Q: What does DFT-r2SCAN give for La2Ni2Ge (C2/c)?
A: The volume-normalised absorption cross-section of a small spherical particle in water over 400–700 nm is 12 μm²/μm³ and the volume-normalised absorption cross-section of a small spherical particle in water over 700–1350 nm is 4.5 μm²/μm³.

Task: estimate the DFT-HSE06 result for Ge vacancy in chalcopyrite CdGeP2 (I-42d) (remark: further charges may be stable).
Answer: (2+/0) defect level above the top of the valence band 0.36 eV, (2+/0) defect level below the bottom of the conduction band 1.31 eV, (0/1-) defect level above the top of the valence band 1.59 eV, (0/1-) defect level below the bottom of the conduction band 0.08 eV, (1-/2-) defect level above the top of the valence band 1.59 eV and (1-/2-) defect level below the bottom of the conduction band 0.08 eV

Q: What does DFT-r2SCAN give for the 151Eu Mössbauer spectrum of EuYAl6(BO3)8 (C2)?
A: The Eu IS vs. EuF3 is 1.2 mm/s.

Q: What does r²SCANh give for AuAl5S8 (No. 216)?
A: The computed E_g (direct) is 2.32 eV, the density ρ is 3.81 g/cm^3 and the E_compound − E_competing phases is 51 meV atom⁻¹.

Q: What does rVV10 give for a sheet of Tl2ZrBr6 (No. 148) (N = 2 layers)?
A: The cleaving energy is 0.31 J/m².

Task: estimate the r²SCAN+rVV10 result for CsICl2(10-11)/SnO2(100).
Answer: work of separation 0.411 J/m², minimum atom–atom distance between film and substrate 2.15 Å and interface dipole barrier 0.448 eV

Q: What does DFT-r2SCAN give for KTiIO6 (P312)?
A: The in-plane (ab) electron effective mass is 0.69 m₀ and the effective mass of electrons along the crystallographic c axis is 6.3 m₀.

Q: What does r²SCAN + SOC give for RbZn2(BO3)Br2 (No. 155)?
A: The spin splitting ΔE_VB is 0.00 meV and the conduction band spin-splitting energy is 0.00 meV.

Q: What does r²SCAN+U give for LuFe2O4 (No. 1)?
A: The energy above the convex hull is 20 meV atom⁻¹ and the density ρ is 6.74 g/cm^3.

Q: What does r²SCAN shifted to the HSE06 gap give for MgCdPu2O8 (Cmmm)?
A: The computed absorption threshold measured from the band-gap energy is 0.02 eV, the direct absorption edge (α = 10 μm⁻¹) is 2.44 eV, the direct contribution to the absorption coefficient at 589 nm is 0.00 per μm and the η_max of an ideal 0.5 μm thick solar cell (direct transitions only) is 13.6 %.

Q: What does SevenNet-l3i5 (machine-learned potential) give for In4PAsSb2 (No. 115)?
A: The bulk modulus B_0 is 43 GPa.

Task: estimate the DFT-HSE06 result for Zn8TeSe7 (No. 216).
Answer: computed bandgap 2.06 eV

Q: What does DFT-r2SCAN give for LaVO4 (No. 88)?
A: The vib. free energy (50 K) is 68 meV atom⁻¹, the vib. free energy (100 K) is 66 meV atom⁻¹, the vib. free energy (200 K) is 56 meV atom⁻¹, the vib. free energy (298 K) is 38 meV atom⁻¹, the vib. free energy (600 K) is -53 meV atom⁻¹ and the vib. free energy (1000 K) is -227 meV atom⁻¹.

Q: What does MACE-MPA-0 (machine-learned potential) give for neutral Al on the Si site (AlSi) in Ti3Al3Si2C4 (No. 164) (48-atom supercell, elemental reference states)?
A: The defect formation energy is -0.06 eV.

Task: estimate the r²SCAN+rVV10 result for YNiSb(110)/Cs2P3(111).
Answer: work of separation 1.00 J/m², minimum atom–atom distance between film and substrate 2.16 Å and interface dipole barrier 2.10 eV

Q: What does DFT-PBEsol give for C15 TaV2 (Fd-3m)?
A: The mean density of states in a window of roughly ±0.4 eV centred on E_F is 1.321 states/eV per atom.

Task: estimate the r²SCAN+rVV10 with HSE06 band edges result for LaCuO3(10-14) deposited on orthorhombic perovskite BaTiO3(010) (remark: this method failed a lab check: a barrier's change between two metals on one substrate).
Answer: electron injection barrier 2.09 eV and hole injection barrier 1.42 eV

Q: What does r²SCAN + SOC give for electrons in Na2O2 (No. 189)?
A: The Seebeck coefficient S at T = 300 K and doping concentration 1e+18 cm⁻³ is -473 μV/K, the Seebeck coefficient S at T = 300 K and doping concentration 1e+19 cm⁻³ is -278 μV/K, the Seebeck coefficient S at T = 300 K and doping concentration 1e+20 cm⁻³ is -110 μV/K and the Seebeck coefficient S at T = 300 K and doping concentration 1e+21 cm⁻³ is -32 μV/K.

Q: What does r²SCAN+U+rVV10 give for KTlNiCl6 (No. 163)?
A: The atomic volume is 27.3 Å³/atom.

Q: What does DFT-r2SCAN give for LiBaScF6 (P-31c)?
A: The Bader volume averaged over Li sites is 3.0 Å³, the Bader volume averaged over Ba sites is 26.1 Å³, the Bader volume averaged over Sc sites is 8.1 Å³ and the Bader volume averaged over F sites is 16.6 Å³.

Q: What does DFT-PBEsol give for a (1 0 0)-oriented surface of AlGa2N3 (No. 36) (9.5 Å thick layer)?
A: The specific surface energy is 1.90 J/m².

Task: estimate the DFT-r2SCAN result for BiRhTe (No. 31).
Answer: real dielectric function ε_1(633 nm) 10 and imaginary part of the dielectric function at 633 nm 29

Task: estimate the DFT-r2SCAN result for NaLi2Ba3H9 (P-3m1).
Answer: energy above the convex hull 9 meV atom⁻¹, cohesive energy E_c 2.67 eV atom⁻¹ and density ρ 3.75 g/cm^3

Task: estimate the r²SCAN+rVV10 with HSE06 band edges result for AlGaAs2(100) [zincblende (110)] covered by CuBr(110) (remark: not checked against measurements).
Answer: valence band step from AlGaAs2 to CuBr -0.69 eV and conduction band step from AlGaAs2 to CuBr -0.25 eV

Q: What does DFT-r2SCAN give for Ir4Si5 (No. 116)?
A: The formation energy from the elements is -0.68 eV atom⁻¹.

Q: What does DFT-r2SCAN give for InTc3O12 (No. 161)?
A: The 5s orbital population per In atom (occupied states) is 0.4, the centre of gravity of the occupied In 5s states with respect to the top of the valence band is -5.41 eV, the 5p orbital population per In atom (occupied states) is 0.6, the centre of gravity of the occupied In 5p states with respect to the top of the valence band is -3.74 eV, the 4d orbital population per Tc atom (occupied states) is 4.2 and the centre of gravity of the occupied Tc 4d states with respect to the top of the valence band is -3.90 eV.

Task: estimate the r²SCAN+U result for TlFe(SO4)2 (R-3).
Answer: zz component of the Tl electric-field-gradient tensor in its principal axis system 7.90 ×10²¹ V/m², asymmetry parameter of the electric field gradient at Tl 0.00, zz component of the Fe electric-field-gradient tensor in its principal axis system -0.27 ×10²¹ V/m², asymmetry parameter of the electric field gradient at Fe 0.24, zz component of the S electric-field-gradient tensor in its principal axis system -2.77 ×10²¹ V/m² and asymmetry parameter of the electric field gradient at S 0.00

Q: What does DFT-r2SCAN give for Hf2ZrRh (No. 123) (+0.8% uniaxial deformation along [110]) (remark: without LO-TO splitting)?
A: The maximum zone-center phonon frequency (no LO-TO splitting) is 185 cm-1.

Q: What does DFT-r2SCAN give for Ir2In2B (No. 71)?
A: The magnitude of e²qQ/h at the B site is 2.67 MHz and the B NQR frequency ν_NQR (highest line) is 1.34 MHz.

Task: estimate the r²SCAN+rVV10 result for PbSc2Se4 (No. 62).
Answer: computed E_g (direct) 1.66 eV

Q: What does DFT-r2SCAN give for Re6P13 (No. 148)?
A: The Drude plasma energy ħΩ_p is 1.38 eV, the rms band velocity at the Fermi level is 1.66 ×10⁵ m/s, the product of electrical resistivity ρ and carrier mean free path λ is 46.7 ×10⁻¹⁶ Ω m², the ω_p,min is 0.71 eV, the largest intraband plasma frequency is 2.17 eV and the ρλ product along the best axis is 19.1 ×10⁻¹⁶ Ω m².

Task: estimate the r²SCAN+rVV10 result for BaLaAuTe3 (No. 63).
Answer: shear modulus 15.7 GPa, Young's modulus E 41.5 GPa, Poisson coefficient 0.32, density ρ 7.06 g/cm^3, incompressibility K 38.8 GPa and universal anisotropy index A^U 2.9